Calculations on 3R-CNb2S2 with DFT (r2SCAN) yield a spin polarisation of the current, negative for the minority spin of 0.00 %, a lowest plasma frequency of any direction of 1.86 eV, a highest plasma frequency of any direction of 4.62 eV, a resistivity times mean free path of 19.3 10⁻¹⁶ Ω m², a resistivity times mean free path, along the best axis of 14.1 10⁻¹⁶ Ω m² and a resistivity times mean free path, along the worst axis of 76.8 10⁻¹⁶ Ω m².
With DFT (r2SCAN), we obtain for Ag2AlZn (Pmm2) a spin polarisation of the current, negative for the minority spin of 0.00 %, a lowest plasma frequency of any direction of 7.19 eV, a highest plasma frequency of any direction of 8.40 eV, a resistivity times mean free path of 10.1 10⁻¹⁶ Ω m², a resistivity times mean free path, along the best axis of 8.8 10⁻¹⁶ Ω m² and a resistivity times mean free path, along the worst axis of 11.5 10⁻¹⁶ Ω m².
With DFT (r2SCAN), we obtain for LaRhSn (P-62m) a spin polarisation of the current, negative for the minority spin of 0.00 %, a lowest plasma frequency of any direction of 2.59 eV, a highest plasma frequency of any direction of 2.92 eV, a resistivity times mean free path of 20.7 10⁻¹⁶ Ω m², a resistivity times mean free path, along the best axis of 17.5 10⁻¹⁶ Ω m² and a resistivity times mean free path, along the worst axis of 22.9 10⁻¹⁶ Ω m².
With DFT (r2SCAN), we obtain for Y4Pd3Ga (Pmm2) a spin polarisation of the current, negative for the minority spin of 0.00 %, a lowest plasma frequency of any direction of 2.02 eV, a highest plasma frequency of any direction of 4.04 eV, a resistivity times mean free path of 19.7 10⁻¹⁶ Ω m², a resistivity times mean free path, along the best axis of 12.2 10⁻¹⁶ Ω m² and a resistivity times mean free path, along the worst axis of 46.9 10⁻¹⁶ Ω m².